At the r2SCAN+U shifted to the HSE06 gap level, orthorhombic strontium lanthanum vanadium oxide (Sr3LaV2O8) (space group Amm2) shows a refractive index at 589 nm (along a) of 1.05, a refractive index at 589 nm (along b) of 1.11 and a refractive index at 589 nm (along c) of 2.18.
According to r2SCAN+rVV10 shifted to the HSE06 gap, triclinic C14H10CdN6S2 (space group P-1) has a refractive index at 589 nm (at 30° from b) of 1.75, a refractive index at 589 nm (at 9° from c) of 1.89 and a refractive index at 589 nm (at 23° from a) of 2.58.